monoclinic K<sub>3</sub>PO<sub>4</sub>·7H<sub>2</sub>O in No. 4 was studied in r2SCAN shifted to the HSE06 gap, where its lowest photon energy with direct absorption coefficient α<sub>dir</sub> ≥ 1 μm⁻¹ equals 7.64 eV, its calculated onset energy in excess of the band gap E<sub>g</sub> equals 1.33 eV, its lowest photon energy with direct absorption coefficient α<sub>dir</sub> ≥ 10 μm⁻¹ equals 8.16 eV, its α<sub>direct</sub> at λ = 589 nm equals 0.00 per μm and its limiting efficiency of a 0.5-micrometre-thick solar cell based on the direct absorption spectrum equals 0.0 %. Within r2SCAN+rVV10, monoclinic La<sub>12</sub>Co<sub>5</sub>Ni in No. 12 is found to have a total magnetic moment per atom of 0.1 Bohr magnetons per atom. orthorhombic Hf<sub>2</sub>ZrPd<sub>3</sub> in No. 65 was studied in r²SCAN, where its enthalpy of formation equals -0.6 eV atom⁻¹. Within r²SCAN, CuSbS2 in Cc is found to have an electron DOS effective mass of 2.0 m_e, a N<sub>c</sub> at room temperature of 7e+19 cm⁻³, a gap to the next-higher conduction band of 0.26 eV, a hole eff. mass of 1.9 m_e, a valence band DOS mass of 3.1 m_e and a 300 K effective density of valence-band states N<sub>V</sub> of 1.4e+20 cm⁻³. rhombohedral Ca<sub>2</sub>TaWO<sub>6</sub> in No. 146 was studied in r2SCAN+U shifted to the HSE06 gap, where its n<sub>⊥c</sub> (λ = 589 nm) equals 2.79 and its index of refraction for c-polarized light (589 nm) equals 2.70. Within r²SCAN, orthorhombic Zr<sub>4</sub>TiGa<sub>3</sub> in No. 25 is found to have a L* (CIELAB colour) of 77, a CIELAB a* of 2, a color parameter b* of 3 and a C* (CIELAB color) of 3. rhombohedral CoPdNi<sub>2</sub> in No. 160 (biaxially strained by +1.2% in the (0001) plane) was studied in r²SCAN, where its lowest q = 0 optical phonon frequency ν<sub>opt</sub> (minus sign if imaginary) equals 75.40 cm⁻¹. monoclinic C<sub>4</sub>H<sub>9</sub>NO<sub>4</sub>Se in No. 7 (under an applied pressure of 1.5 GPa) was studied in rVV10 (remark: doubtful), where its m<sub>e</sub>* equals 1.96 m_e. monoclinic silver zinc phosphate in No. 14 was studied in r²SCAN, where its electric field gradient V<sub>zz</sub> at Ag equals -7.75 ×10²¹ V/m², its electric field gradient asymmetry η at the silver nucleus equals 0.56, its electric field gradient V<sub>zz</sub> at Zn equals -0.81 ×10²¹ V/m², its electric field gradient asymmetry η at the zinc nucleus equals 0.85, its Zn NQCC (absolute value) equals 2.40 MHz and its Zn NQR frequency ν<sub>NQR</sub> (highest line) equals 0.651 MHz. rhombohedral C<sub>12</sub>H<sub>28</sub>Br<sub>12</sub>Cu<sub>6</sub>N<sub>4</sub>Pb in No. 148 was studied in r2SCAN shifted to the HSE06 gap + spin-orbit coupling, where its n<sub>∞</sub> equals 1.90, its optical dielectric constant equals 3.61, its refractive index at 589 nm equals 1.96, its long-wavelength Δn equals 0.030, its birefringence value (Δn) at λ = 589 nm equals 0.032 and its ν<sub>d</sub> equals 18. the (001) monoclinic ordered CuGa<sub>0.5</sub>Al<sub>0.5</sub>SeS surface in No. 5 (outermost layer CuAlS<sub>2</sub>, subsurface CuGaSe<sub>2</sub>, from the bulk band edges) was studied in HSE, where its E<sub>vac</sub> − E<sub>CBM</sub> equals 3.9 eV. rhombohedral K<sub>2</sub>Sn(SO<sub>4</sub>)<sub>2</sub> in No. 166 was studied in r²SCAN, where its electron DOS effective mass equals 2.5 m_e, its N<sub>c</sub> at room temperature equals 9.7e+19 cm⁻³, its gap to the next-higher conduction band equals 0.90 eV, its hole eff. mass equals 2.3 m_e, its valence band DOS mass equals 7.4 m_e and its 300 K effective density of valence-band states N<sub>V</sub> equals 5e+20 cm⁻³.